Compound & Space group & Functional & Result \\
\hline
Pb2ZrTiO6 & Cm & r2SCAN & piezoelectric stress coefficient e33 maximized over crystal orientation 7.37 C/m²; magnitude of the hydrostatic piezoelectric coefficient dh 21.4 pC/N; max. longitudinal piezo voltage constant g 119 mV m/N; largest squared thickness coupling factor 36.1 %; maximum thickness-shear electromechanical coupling coefficient k² 81.2 %; largest effective e31 of a substrate-clamped film 12.6 C/m² \\
thallium vanadium sulfide & I-43m, cubic & r²SCAN+rVV10 and r²SCAN & piezoelectric stress coefficient e33 maximized over crystal orientation 0.67 C/m²; magnitude of the hydrostatic piezoelectric coefficient dh 0.0 pC/N; max. longitudinal piezo voltage constant g 333 mV m/N; largest squared thickness coupling factor 6.9 %; largest effective e31 of a substrate-clamped film 1.18 C/m²; max. energy harvesting FoM 6.8 GPa \\
CuIn₅Te₈ & P-42m, tetragonal & r²SCAN+rVV10 and r²SCAN & piezoelectric stress coefficient e33 maximized over crystal orientation 0.18 C/m²; maximum longitudinal piezoelectric coefficient d33* 4.0 pC/N; maximum shear piezoelectric coefficient d 7.2 pC/N; magnitude of the hydrostatic piezoelectric coefficient dh 0.0 pC/N; max. longitudinal piezo voltage constant g 34.7 mV m/N; largest squared thickness coupling factor 0.5 % \\
Cu₂Sc₂O₅ & Pna2₁, orthorhombic & r²SCAN and HSE06 & piezoelectric stress coefficient e33 maximized over crystal orientation 0.07 C/m²; maximum longitudinal piezoelectric coefficient d33* 0.2 pC/N; maximum shear piezoelectric coefficient d 0.4 pC/N; magnitude of the hydrostatic piezoelectric coefficient dh 0.5 pC/N; max. longitudinal piezo voltage constant g 1.7 mV m/N; largest squared thickness coupling factor 0.0 % \\
CdZnO₂ & P-4m2, tetragonal & r2SCAN & piezoelectric stress coefficient e33 maximized over crystal orientation 1.10 C/m²; maximum longitudinal piezoelectric coefficient d33* 14.3 pC/N; maximum shear piezoelectric coefficient d 29.2 pC/N; magnitude of the hydrostatic piezoelectric coefficient dh 0.0 pC/N; max. longitudinal piezo voltage constant g 112 mV m/N; largest squared thickness coupling factor 6.1 % \\